DFT results

Crystal	Space group	Theory	Result
Ti4MoC5	P63/mmc	DFT-r2SCAN	unit cell volume (Z = 2) 202.2 Å³
Cu2B2O3I2	C2	DFT-r2SCAN	unit cell volume 339.1 Å³; number of atoms in the cell 18
IrSrO3	P63/mmc	DFT-r2SCAN	unit cell volume (10 atoms) 134.0 Å³; volume per atom 13.40 Å³
ScZrFeSiGe	Cm	r2SCAN+rVV10	unit cell volume 324.8 Å³; number of formula units Z 4; volume per atom 16.24 Å³
CdGaInO4	R3m	MS2	unit cell volume (hexagonal axes, 21 atoms) 268.1 Å³
MoSTe	P-3m1	rev-vdW-DF2	unit cell volume (6 atoms) 131.4 Å³
Zn2TlCsP2	P-3m1	PET-OMat-S (machine-learned potential)	unit cell volume (Z = 1) 160.3 Å³
ZnAu2SiTe4	I-42m	DFT-HSE06	unit cell volume (16 atoms) 469.4 Å³